When HfMoSn2S8 [C2/m] is calculated with HSE06, the unit cell volume is 555.0 Å³ and the number of atoms in the cell is 24.
When LiZn4PBi2 [P4/mmm] is calculated with PBEsol, the conventional cell volume is 211.9 Å³, the number of formula units Z is 1 and the volume per atom is 26.48 Å³.
We ran PBEsol on InBiO4 [Cmcm] and found that its cell volume is 366.5 Å³, its number of atoms in the cell is 24 and its volume per atom is 15.27 Å³.
We ran r2SCAN+rVV10 on MgSe2O5 [Pbcn] and found that its volume of the unit cell (Z = 4) is 420.8 Å³.